CaCuMgSi2 (I-4m2) by PBEsol => cell volume V 179.9 Å³, number of atoms in the cell 10
chalcopyrite AgTlSe2 by HSE06 => cell volume (Z = 4) 468.6 Å³, volume per atom 29.29 Å³
Mg2Nb2S7 (C2/m) by MS1 => unit cell volume (Z = 2) 551.1 Å³
ZnSnO2 (P4mm) by LDA => unit cell volume 62.39 Å³, number of atoms in the cell 4, volume per atom 15.60 Å³
BeGeAs2 (R3m) by PBEsol => volume of the unit cell (hexagonal axes) 237.1 Å³, number of atoms in the cell 12
Hf2InB (P63/mmc) by r2SCAN => unit cell volume (Z = 2) 151.8 Å³
rock-salt tin telluride (Fm-3m) by MACE-MPA-0 (a learned potential that was trained on PBE), at its own relaxed structure and not DFT's => unit cell volume (Z = 4) 261.6 Å³
Li3Si (Immm) by PBEsol => cell volume (Z = 2) 115.6 Å³
GaSeI (P2_1/m) by HSE06+D3 => unit cell volume 205.8 Å³, number of atoms in the cell 6, volume per atom 34.29 Å³
Cu3Mg2SbO6 (R-3c) by r2SCAN+rVV10 => unit-cell volume (hexagonal axes, Z = 6) 843.8 Å³
CsSnClI2 (Pmmm) by PBEsol => unit cell volume (Z = 1) 203.2 Å³
CaHgTi2O6 (Cmcm) by r2SCANh => volume of the unit cell 445.6 Å³, number of atoms in the cell 40, volume per atom 11.14 Å³
C14 HfAl2 (P63/mmc) by HSEsol => cell volume V 202.7 Å³, number of atoms in the cell 12, volume per atom 16.89 Å³
CaPd3S4 (Pm-3n) by r2SCAN => conventional cell volume (Z = 2) 295.7 Å³
manganese orthosilicate (Mn2SiO4) (Pnma) by r2SCANh => unit cell volume (28 atoms) 321.2 Å³
TaNbPt8 (P4/m) by r2SCAN+SOC => volume of the conventional unit cell 155.7 Å³, number of formula units Z 1
NaAgTe2Se4 (I-42m) by r2SCAN+rVV10 => unit cell volume (Z = 2) 441.3 Å³
CrPdFe2Ni2 (Imm2) by HSEsol (remark: not the ground state) => volume of the unit cell 153.7 Å³, number of formula units Z 2
SrCu2N2 (P2/m) by PBEsol => cell volume V (5 atoms) 67.97 Å³
Li3RuRh (R3m) by r2SCAN => unit cell volume (hexagonal axes, Z = 3) 210.0 Å³, volume per atom 14.00 Å³
HgSn2Ge4SiAs2 (I-4m2) by r2SCAN => unit-cell volume (Z = 2) 518.8 Å³
SrCoO6Cl (P312) by LDA+U => unit-cell volume (9 atoms) 100.3 Å³
ZrCuSi2 (P4/nmm) by PBEsol => unit cell volume 120.9 Å³, number of atoms in the cell 8
LaRu2Ga2B (P4/mmm) by PBEsol => unit cell volume 96.84 Å³, number of formula units Z 1, volume per atom 16.14 Å³